r2SCAN+rVV10 predicts that ZrPu2Rb2S6 (C2/m, monoclinic) has a unit cell volume of 637.6 Å³ and a number of formula units Z of 2.
TM gives CuZnHf4 (P4/mmm, tetragonal) a cell volume V (6 atoms) of 112.0 Å³ and a volume per atom of 18.67 Å³.
DFT (PBEsol) predicts that Sr3In3Si2TaO14 (P321, trigonal) has a cell volume (Z = 1) of 329.3 Å³.
r2SCAN meta-GGA gives ordered Rb0.5K0.5Te (P-6m2, hexagonal) a unit cell volume (4 atoms) of 183.3 Å³ and a volume per atom of 45.83 Å³.
r2SCAN meta-GGA predicts that TmCuNiMnO6 (R3) has a unit-cell volume (hexagonal axes) of 308.4 Å³ and a number of atoms in the cell of 30.
HSE06 hybrid DFT predicts that Sn3TiO8 (Pc, monoclinic) has a unit-cell volume (Z = 2) of 279.4 Å³.
r2SCAN+rVV10 gives Ge2As2S5 (P-3m1, trigonal) a unit-cell volume (9 atoms) of 179.2 Å³.
r2SCAN+U+rVV10 gives WMnO4 (C2/c, monoclinic) a unit cell volume (Z = 4) of 274.1 Å³ and a volume per atom of 11.42 Å³.
r2SCAN meta-GGA predicts that CdZnTe2 (P-4m2) has a cell volume V of 127.1 Å³ and a number of formula units Z of 1.
DFT-LDA predicts that RuO2 (P42/mnm) has a unit cell volume of 60.76 Å³ and a number of formula units Z of 2.
r2SCAN meta-GGA gives Co2CaAs2 (P-3m1, trigonal) a cell volume of 87.04 Å³ and a number of formula units Z of 1.
r2SCAN meta-GGA gives TiPdCuSn (F-43m) a conventional cell volume (Z = 4) of 253.6 Å³.